formula	space group	method	result
SmNaTe$_{2}$	R$\bar{3}$m, #166	r2SCAN+rVV10	average phonon frequency of the Na atoms 130 1/cm; average phonon frequency of the Sm atoms 96 1/cm; average phonon frequency of the Te atoms 95 1/cm
FeW$_{4}$N$_{70}$Br	P1, #1	r2SCAN+rVV10	mass density 2.76 g/cm^3; energy above the convex hull of competing phases 638 meV/atom; cohesive energy 4.44 eV atom⁻¹
C$_{10}$H$_{10}$Cl$_{2}$N$_{2}$O$_{8}$	P2$_{1}$/c, #14	r2SCAN+rVV10	energy above the hull (EAH) 692 meV/atom; cohesive energy 4.36 eV atom⁻¹; mass density 1.86 g/cm^3
C13H13F3O2	P-1	r2SCAN+rVV10 shifted to the HSE06 gap	energy at which direct absorption first reaches 1 per micrometre 4.96 eV; calculated absorption onset relative to the band gap 0.00 eV; energy at which direct absorption first reaches 10 per micrometre 5.15 eV; linear absorption coefficient (direct transitions, 589 nm) 0.00 per μm; maximum theoretical PV efficiency for a 0.5-micrometer-thick absorber (direct absorption only) 0.0 %